Rb3Bi2As in C2/c, no. 15 / r2SCAN+rVV10 / energy above hull: 50 meV/atom / cohesive energy: 2.24 eV/atom / states at Fermi level: 0.37 per eV per atom / unenhanced Sommerfeld coefficient: 5.22 mJ/(mol K²) / density: 5.02 g/cm³ / formation energy with spin-orbit coupling: -0.475 eV/atom
CrIr3 in Pmmn, no. 59 / PBEsol+DMFT / electronic heat capacity coefficient γ: 10.396 mJ/(mol K²)
Ba3Zn2In3 in C2/m, no. 12 / r2SCAN meta-GGA / energy above hull: 67 meV/atom / cohesive energy: 2.46 eV/atom / states at Fermi level: 0.51 per eV per atom / unenhanced Sommerfeld coefficient: 9.68 mJ/(mol K²) / density: 5.52 g/cm³
BaCeNiSe4 in P21/m, no. 11 / r2SCAN+rVV10 / energy above hull: 53 meV/atom / cohesive energy: 4.75 eV/atom / states at Fermi level: 0.53 per eV per atom / unenhanced Sommerfeld coefficient: 8.82 mJ/(mol K²) / density: 5.94 g/cm³